Simulation summary

BaMg4GeSi2 (#123) by DFT-r2SCAN -> volume of the unit cell (Z = 1) 183.7 Å³
Zr3Ru4Ga (#166) by DFT-r2SCAN -> unit cell volume (hexagonal axes) 391.9 Å³, number of formula units Z 3